First-principles data

Formula & Space group & Method & Result \\
\hline
GaInSSe & R3m & PET-MAD-S 1.6+D3(BJ) (machine-learned potential) & conventional cell volume (hexagonal axes) 302.1 Å³; number of formula units Z 3 \\
MoSnBe$_3$Ag$_6$SiTe$_{12}$ & Cm & r²SCAN+rVV10 & conventional cell volume 1380 Å³; number of formula units Z 2 \\
TaTiSr$_2$O$_6$ & P4/mmm & DFT (PBE) & conventional cell volume (Z = 1) 128.9 Å³; volume per atom 12.89 Å³ \\
Cd$_4$As$_2$IBr & I-42m & r²SCAN+rVV10 & conventional cell volume (16 atoms) 506.9 Å³ \\
Sn$_3$C$_2$Ge & I-4m2 & DFT (PBE) & conventional cell volume 242.8 Å³; number of atoms in the cell 12 \\
CdN$_6$ & C2 & DFT (PBEsol) & conventional cell volume (28 atoms) 409.0 Å³ \\
rock salt TaC & Fm-3m & DFT (PBE) & conventional cell volume 89.66 Å³; number of formula units Z 4 \\
IrLaH$_2$ & Cmcm & r2SCAN meta-GGA & conventional cell volume (16 atoms) 225.1 Å³ \\
rock salt TiC & - & rSCAN & conventional cell volume 80.71 Å³; number of atoms in the cell 8 \\
CaPbSe2 & R-3m & r²SCAN+rVV10 & conventional cell volume (hexagonal axes, Z = 3) 330.8 Å³; volume per atom 27.57 Å³ \\
NbGaO$_4$ & I-4 & PET-OMAD-S (machine-learned potential) & conventional cell volume 300.2 Å³; number of atoms in the cell 12; volume per atom 25.02 Å³ \\
orthorhombic PtSi & - & SevenNet-l3i5 (machine-learned potential) & conventional cell volume 123.1 Å³; number of atoms in the cell 8 \\
Al$_5$GaP$_5$N & P3m1 & PET-OMat-S (machine-learned potential) & conventional cell volume (12 atoms) 229.8 Å³ \\
InNi$_2$ & Fd-3m & DFT (PBEsol) & conventional cell volume (24 atoms) 322.4 Å³ \\
chalcopyrite GaAgTe$_2$ & - & HSE06 hybrid DFT & conventional cell volume 494.2 Å³; number of atoms in the cell 16 \\
Au$_2$Ag$_3$Sr$_2$ & C2/m & r2SCAN meta-GGA & conventional cell volume 333.2 Å³; number of atoms in the cell 14 \\
VLi$_3$O$_4$ & P-43n & r2SCAN meta-GGA & conventional cell volume 163.2 Å³; number of formula units Z 2; volume per atom 10.20 Å³ \\
CrTlGeSeS$_3$ & P2$_1$/m & r2SCAN meta-GGA & conventional cell volume 323.8 Å³; number of formula units Z 2; volume per atom 23.13 Å³ \\
AuAg$_3$La$_2$ & Pmm2 & SevenNet-0 (machine-learned potential) & conventional cell volume 150.2 Å³; number of atoms in the cell 6 \\
PtLi$_2$I$_6$ & P-31m & r²SCAN+rVV10 & conventional cell volume 294.7 Å³; number of atoms in the cell 9 \\
SnHg$_4$Te$_4$Se & Cm & PET-OMat-S+D3(BJ) (machine-learned potential) & conventional cell volume 698.7 Å³; number of atoms in the cell 20 \\
pyrite-type OsTe$_2$ & - & DFT (PBEsol) & conventional cell volume (Z = 4) 261.4 Å³ \\
Gd4BiO4Br & P42/mmc & r2SCAN meta-GGA & conventional cell volume 798.0 Å³; number of atoms in the cell 40 \\
La11BiGa20O48 & F222 & HSE06 hybrid DFT & conventional cell volume 4042 Å³; number of formula units Z 4 \\